- Pb2SrS3 [Immm, #71], using the Ba2SrS3 cell parameters: DFT (PBEsol) (remark: without LO-TO splitting) highest-frequency Γ mode without LO–TO splitting 176 cm^-1
- YZr8 [P6/mmm, #191]: MACE-MPA-0 (machine-learned potential) (remark: without LO-TO splitting) highest-frequency Γ mode without LO–TO splitting 140 cm^-1
- CsRhSe2 [P-3m1, #164]: PET-OMat-S (machine-learned potential) (remark: without LO-TO splitting) highest-frequency Γ mode without LO–TO splitting 221 cm^-1
- In5AlP4As2 [P3m1, #156], biaxially strained by +0.8% in the (0001) plane: GFN1-xTB (tight binding) (remark: without LO-TO splitting) highest-frequency Γ mode without LO–TO splitting 405 cm^-1
- Li5Pd [P-62m, #189]: DFT (r2SCAN) (remark: without LO-TO splitting) highest-frequency Γ mode without LO–TO splitting 430 cm^-1
- Sc6TeS12 [R-3, #148]: PET-OMat-S (machine-learned potential) (remark: without LO-TO splitting) highest-frequency Γ mode without LO–TO splitting 322 cm^-1
- Sr2LuPO6 [Fm-3m, #225], initial symmetry C2/m: DFT (r2SCAN) (remark: without LO-TO splitting) highest-frequency Γ mode without LO–TO splitting 845 cm^-1
- GeBiTe2Se [C2, #5]: PET-OMat-S+D3(BJ) (machine-learned potential) (remark: without LO-TO splitting) highest-frequency Γ mode without LO–TO splitting 291 cm^-1
- RbMgH2F [P4/mmm, #123]: DFT (r2SCAN) (remark: without LO-TO splitting) highest-frequency Γ mode without LO–TO splitting 1087 cm^-1
- NdBr3 [Cmcm]: r²SCAN+rVV10 (remark: without LO-TO splitting) highest-frequency Γ mode without LO–TO splitting 173 cm^-1
- BaCaCdP2 [Cmc21]: DFT (PBEsol) (remark: without LO-TO splitting) highest-frequency Γ mode without LO–TO splitting 272 cm^-1
- RbCa(NH2)3 [C2/c, #15]: DFT (r2SCAN) (remark: has imaginary modes; without LO-TO splitting) highest-frequency Γ mode without LO–TO splitting 3493 cm^-1